Computed values

## La$_4$CuAl (P2$_1$/m)
DFT (r2SCAN) results
3p-projected electron count per Al site in the occupied bands: 2.0
centre of gravity of the occupied Al 3p states with respect to the Fermi energy: -1.31 eV

## Cu$_3$AsSe$_4$ (Pmn2$_1$)
DFT (r2SCAN) results
3d-projected electron count per Cu site in the occupied bands: 9.7
centre of gravity of the occupied Cu 3d states with respect to the Fermi energy: -2.42 eV
4s-projected electron count per As site in the occupied bands: 1.7
centre of gravity of the occupied As 4s states with respect to the Fermi energy: -12.64 eV
4p-projected electron count per As site in the occupied bands: 2.9
4p-projected electron count per Se site in the occupied bands: 4.6

## BaB$_4$Se$_7$ (Pmn2$_1$)
DFT (r2SCAN) results
5p-projected electron count per Ba site in the occupied bands: 6.0
barycentre of the filled part of the Ba 5p band referenced to the valence band edge E$_v$: -12.64 eV
2p-projected electron count per B site in the occupied bands: 2.4
4p-projected electron count per Se site in the occupied bands: 4.3
barycentre of the filled part of the Se 4p band referenced to the valence band edge E$_v$: -2.99 eV

## Ba$_2$Zn$_3$GaGe$_4$ (P$\bar{4}$m2)
DFT (r2SCAN) results
4p-projected electron count per Ga site in the occupied bands: 2.2
centre of gravity of the occupied Ga 4p states with respect to the Fermi energy: -4.46 eV
4s-projected electron count per Ge site in the occupied bands: 1.6
centre of gravity of the occupied Ge 4s states with respect to the Fermi energy: -8.38 eV
4p-projected electron count per Ge site in the occupied bands: 3.6
centre of gravity of the occupied Ge 4p states with respect to the Fermi energy: -2.74 eV

## Rb$_3$Ce$_3$PuS$_8$ (R$\bar{3}$m)
r²SCAN+rVV10 results
4p-projected electron count per Rb site in the occupied bands: 6.0
centre of gravity of the occupied Rb 4p states with respect to the Fermi energy: -11.31 eV
5d-projected electron count per Ce site in the occupied bands: 1.8
4f-projected electron count per Ce site in the occupied bands: 1.1
centre of gravity of the occupied Ce 4f states with respect to the Fermi energy: -0.59 eV
6d-projected electron count per Pu site in the occupied bands: 2.1

## BaPdSb$_3$ (Cmcm)
r²SCAN+rVV10 results
5p-projected electron count per Ba site in the occupied bands: 6.0
centre of gravity of the occupied Ba 5p states with respect to the Fermi energy: -14.06 eV
4d-projected electron count per Pd site in the occupied bands: 9.4
centre of gravity of the occupied Pd 4d states with respect to the Fermi energy: -3.42 eV
5s-projected electron count per Sb site in the occupied bands: 1.8
centre of gravity of the occupied Sb 5s states with respect to the Fermi energy: -9.35 eV

## Sc3Rh7As4 (C2/m)
DFT (r2SCAN) results
4p-projected electron count per As site in the occupied bands: 3.6
centre of gravity of the occupied As 4p states with respect to the Fermi energy: -5.00 eV

## Ag$_4$Au$_2$Sn$_3$ (C2/m)
DFT (r2SCAN) results
5p-projected electron count per Sn site in the occupied bands: 2.9
centre of gravity of the occupied Sn 5p states with respect to the Fermi energy: -3.29 eV

## Mg$_2$Ag$_2$Au$_5$ (P$\bar{1}$)
DFT (r2SCAN) results
4d-projected electron count per Ag site in the occupied bands: 9.9
centre of gravity of the occupied Ag 4d states with respect to the Fermi energy: -4.98 eV
5d-projected electron count per Au site in the occupied bands: 9.8
centre of gravity of the occupied Au 5d states with respect to the Fermi energy: -4.66 eV

## Pd$_8$CuSb$_2$ (Immm)
DFT (r2SCAN) results
4d-projected electron count per Pd site in the occupied bands: 9.4
centre of gravity of the occupied Pd 4d states with respect to the Fermi energy: -2.86 eV
3d-projected electron count per Cu site in the occupied bands: 9.8
centre of gravity of the occupied Cu 3d states with respect to the Fermi energy: -1.97 eV
5s-projected electron count per Sb site in the occupied bands: 1.5
centre of gravity of the occupied Sb 5s states with respect to the Fermi energy: -10.42 eV

## Ra$_3$PbO$_4$ (C2/m)
DFT (r2SCAN) results
6s-projected electron count per Pb site in the occupied bands: 1.7
barycentre of the filled part of the Pb 6s band referenced to the valence band edge E$_v$: -6.46 eV
6p-projected electron count per Pb site in the occupied bands: 1.4
barycentre of the filled part of the Pb 6p band referenced to the valence band edge E$_v$: -2.40 eV
2p-projected electron count per O site in the occupied bands: 5.3
barycentre of the filled part of the O 2p band referenced to the valence band edge E$_v$: -1.67 eV

## Sr2Au4Sn3Sb (P-4m2)
DFT (r2SCAN) results
5s-projected electron count per Sb site in the occupied bands: 1.8
centre of gravity of the occupied Sb 5s states with respect to the Fermi energy: -9.44 eV
5p-projected electron count per Sb site in the occupied bands: 3.7
centre of gravity of the occupied Sb 5p states with respect to the Fermi energy: -3.46 eV

## K2Y2NpSe6 (C2/m)
r²SCAN+rVV10 results
3p-projected electron count per K site in the occupied bands: 6.0
barycentre of the filled part of the K 3p band referenced to the valence band edge E$_v$: -13.08 eV
4d-projected electron count per Y site in the occupied bands: 1.7
6d-projected electron count per Np site in the occupied bands: 2.3
5f-projected electron count per Np site in the occupied bands: 3.9
barycentre of the filled part of the Np 5f band referenced to the valence band edge E$_v$: -0.47 eV

## C13H21BrN2O (P-1)
r²SCAN+rVV10 results
2p-projected electron count per N site in the occupied bands: 3.2
barycentre of the filled part of the N 2p band referenced to the valence band edge E$_v$: -6.25 eV
4p-projected electron count per Br site in the occupied bands: 5.7
barycentre of the filled part of the Br 4p band referenced to the valence band edge E$_v$: -0.18 eV

## MnPtAu$_2$ (I4/mmm)
DFT (r2SCAN) results
3d-projected electron count per Mn site in the occupied bands: 5.5
centre of gravity of the occupied Mn 3d states with respect to the Fermi energy: -3.21 eV
5d-projected electron count per Pt site in the occupied bands: 9.1
centre of gravity of the occupied Pt 5d states with respect to the Fermi energy: -3.11 eV
5d-projected electron count per Au site in the occupied bands: 9.7
centre of gravity of the occupied Au 5d states with respect to the Fermi energy: -4.68 eV

## CuAsO$_2$ (P$\bar{1}$)
r²SCAN+rVV10 results
2p-projected electron count per O site in the occupied bands: 4.9
barycentre of the filled part of the O 2p band referenced to the valence band edge E$_v$: -5.30 eV